Computed values

## Ba₂AgHfSe₅ (barium silver hafnium selenide) (space group Cmc2₁, No. 36)
r2SCAN+rVV10 results
electronic density of states at the Fermi level N(EF): 0.36 per eV per atom

## Zr₃Ni₆Ge₅ (zirconium nickel germanide) (space group Pmmn, No. 59)
DFT-r2SCAN results
electronic density of states at the Fermi level N(EF): 0.44 per eV per atom

## intermetallic Sc₃ZrFe₈ (space group R3m, No. 160)
DFT-r2SCAN results
electronic density of states at the Fermi level N(EF): 0.28 per eV per atom

## intermetallic YAg₃Zn₂ (space group P6₃/mmc, No. 194)
DFT-r2SCAN results
electronic density of states at the Fermi level N(EF): 0.43 per eV per atom

## Ca₂Ga₇Ge (calcium gallium germanide) (space group P-4m2, No. 115)
DFT-r2SCAN results
electronic density of states at the Fermi level N(EF): 0.21 per eV per atom

## intermetallic Sc₂MgHf₂ (space group R-3m, No. 166)
DFT-r2SCAN results
electronic density of states at the Fermi level N(EF): 0.86 per eV per atom

## Zr6PtBi (space group Pm-3)
DFT-r2SCAN results
electronic density of states at the Fermi level N(EF): 0.56 per eV per atom

## Zn₃Al₂₄O₄₀ (zinc aluminum oxide) (space group Cm, No. 8)
DFT-r2SCAN results
electronic density of states at the Fermi level N(EF): 0.14 per eV per atom

## intermetallic YMg₃Ni (space group P2₁/m, No. 11)
DFT-r2SCAN results
electronic density of states at the Fermi level N(EF): 0.42 per eV per atom

## intermetallic BaNiRhCu (space group R3m, No. 160)
DFT-r2SCAN results
electronic density of states at the Fermi level N(EF): 0.44 per eV per atom

## ordered Hf₀.₅Zr₁.₅Si (space group Fmm2, No. 42)
DFT-r2SCAN results
electronic density of states at the Fermi level N(EF): 0.44 per eV per atom

## intermetallic La₁₃Zn₂ (space group P-1, No. 2)
DFT-r2SCAN results
electronic density of states at the Fermi level N(EF): 1.17 per eV per atom